Computed values

[r²SCAN] BiTiSbO₆ (space group P312): square root of the c-axis mean-square displacement (MSD) of O at 298 K = 0.089 angstrom, √⟨u_⊥c²⟩ of O at 298 K = 0.083 angstrom
[r²SCAN+rVV10] Al₀.₅₁Hf₀.₂₆Y₀.₂₃O₁.₆₃ glass (remark: a learned potential made the glass): density ρ = 5.511 g/cc, modulus of elasticity = 127.243 GPa, mean cation coordination number = 5.432, bond length (mean) = 2.030 angstrom, per-atom formation energy = -3.499 eV per atom
[r²SCAN] MgInGaS₄ (space group I4̄): In quadrupolar coupling constant C_Q (absolute value) = 29.8 MHz, highest In NQR frequency = 4.96 MHz, zz component of the Ga electric-field-gradient tensor in its principal axis system = -0.184 ×10²¹ V/m², asymmetry parameter of the electric field gradient at Ga = 0.00, Ga quadrupolar coupling constant C_Q (absolute value) = 0.760 MHz, highest Ga NQR frequency = 0.380 MHz
[r²SCAN+U] SrMg14FeO16 (space group Pmmm), at 300 K: lattice thermal conductivity = 2.9 W/(m K), isotopically pure lattice thermal conductivity = 2.9 W/(m K), lattice contribution to the thermal conductivity with 100 nm grains = 2.5 W/(m K), lattice component of thermal diffusivity = 0.90 mm²/s, constant-volume volumetric heat capacity ρc_v = 3.21 MJ/(m³ K), heat-capacity-weighted anharmonic linewidth (% of frequency) = 7.2
[r²SCAN+U] Ba₂Fe₃O₈ (space group P1̄): zz component of the Ba electric-field-gradient tensor in its principal axis system = 7.50 ×10²¹ V/m², asymmetry parameter of the electric field gradient at Ba = 0.38, Ba quadrupolar coupling constant C_Q (absolute value) = 42.8 MHz, highest Ba NQR frequency = 21.9 MHz
[HSE] Pd₂Tl₃ (space group P3̄m1), -0.8% biaxial strain in the (10-10) plane: lowest zone-center optical phonon frequency (negative if imaginary) = 56.79 1/cm
[r²SCAN] La₂Ir₂In (space group P4/mbm): Re(ε) at 633 nm = -2.7, imaginary relative permittivity (2nk) at 633 nm = 23
[HSEsol] Ba₂ZnV₂O₈ (space group P2₁/c): computed band gap = 5.3 eV